First-principles data

## GaAlPSb (Pm)
r2SCAN meta-GGA results
unit-cell volume: 196.0 Å³
number of formula units Z: 2
volume per atom: 24.50 Å³

## NiCoPt (P3m1, #156)
DFT (PBEsol) results
cell volume (6 atoms): 73.90 Å³

## Al2InP3 (Immm, #71)
r2SCAN meta-GGA results
conventional cell volume: 212.3 Å³
number of atoms in the cell: 12

## In2Ni3Se2 shandite
r2SCAN meta-GGA results
volume of the conventional unit cell (hexagonal axes, Z = 3): 359.9 Å³

## Li2SrGeS3Se (Cm)
PET-OMat-S (machine-learned potential) results
conventional cell volume: 356.1 Å³
number of formula units Z: 2

## V5O12P2 (P-1, #2)
r2SCAN meta-GGA results
cell volume (Z = 1): 201.0 Å³

## MgCd3Se2Te2 (Amm2)
r2SCAN meta-GGA results
volume of the unit cell: 502.7 Å³
number of formula units Z: 2
volume per atom: 31.42 Å³

## AlIn5Li6 (P3m1, #156)
DFT (PBE) results
volume of the unit cell: 235.4 Å³
number of atoms in the cell: 12

## Sr3TeO6 (Pa-3, #205)
DFT (PBEsol) results
conventional cell volume (Z = 4): 608.8 Å³

## 2H-VTe2 (P63/mmc, #194)
rVV10 results
unit cell volume (Z = 2): 159.8 Å³
volume per atom: 26.63 Å³

## Al2Ru3Si (P2/m, #10)
r2SCAN meta-GGA results
unit-cell volume: 77.34 Å³
number of atoms in the cell: 6
volume per atom: 12.89 Å³

## MgPbF4 (Cmcm, #63)
vdW-DF2 results
volume of the conventional unit cell: 352.1 Å³
number of atoms in the cell: 24

## WHf3Si2 (C2, #5)
PET-MAD-S 1.6 (machine-learned potential) results
unit cell volume (24 atoms): 413.6 Å³

## Pd3Ag2S (P4132)
r2SCAN meta-GGA results
unit cell volume: 386.4 Å³
number of atoms in the cell: 24
volume per atom: 16.10 Å³

## Al2Mo4WTa (R-3m, #166)
r2SCAN meta-GGA results
volume of the unit cell (hexagonal axes, 24 atoms): 376.1 Å³

## β-FeSi2
r²SCAN+rVV10 results
volume of the conventional unit cell: 583.7 Å³
number of formula units Z: 16

## Sc3As2Se (Immm, #71)
HSE06 hybrid DFT results
volume of the unit cell (12 atoms): 243.7 Å³

## C12H8AgN3O5 (P-1)
r²SCAN+rVV10 results
cell volume: 553.9 Å³
number of atoms in the cell: 58
volume per atom: 9.550 Å³

## YNi2Cu4 (I4/mmm)
SevenNet-l3i5 (machine-learned potential) results
unit cell volume: 193.2 Å³
number of atoms in the cell: 14

## NiFe5Li6O12 (C2/m, #12)
PBE+U results
unit-cell volume (48 atoms): 452.2 Å³

## HfO2 (Pca21)
r2SCAN meta-GGA results
cell volume V: 133.5 Å³
number of formula units Z: 4
volume per atom: 11.13 Å³

## MoSeS (P-6m2, #187)
GFN1-xTB (tight binding) results
remark: doubtful: it relaxed to a cell whose proportions differ from the given one's by over 8%
unit-cell volume: 228.7 Å³
number of atoms in the cell: 12

## InAlY3N5 (Imm2, #44)
DFT (PBEsol) results
unit cell volume: 259.6 Å³
number of atoms in the cell: 20
volume per atom: 12.98 Å³

## zinc-blende CdO
RPBE results
cell volume: 138.7 Å³
number of atoms in the cell: 8

## ordered Hf0.5Zr0.5AsP (Pm, #6)
PET-MAD-S 1.6 (machine-learned potential) results
unit cell volume (12 atoms): 214.2 Å³

## PdNi8Fe2 (C2/m, #12)
r2SCAN meta-GGA results
volume of the conventional unit cell: 246.8 Å³
number of atoms in the cell: 22
volume per atom: 11.22 Å³

## Zn6SeSTe4 (I222)
r2SCAN meta-GGA results
unit cell volume: 566.3 Å³
number of formula units Z: 2

## TaAg3F8 (C222, #21)
r²SCAN+rVV10 results
unit-cell volume (24 atoms): 397.2 Å³
volume per atom: 16.55 Å³

## Sn3TiO8 (C222, #21)
DFT (PBEsol) results
cell volume: 316.8 Å³
number of formula units Z: 2

## Cr3F7 (P-1, #2)
r²SCAN+U results
volume of the conventional unit cell (20 atoms): 313.2 Å³
volume per atom: 15.66 Å³

## CuSn4 (Ccce)
DFT (PBE) results
conventional cell volume: 491.4 Å³
number of formula units Z: 4

## ZnBaGe3 (I4mm, #107)
DFT (PBEsol) results
cell volume V: 218.6 Å³
number of formula units Z: 2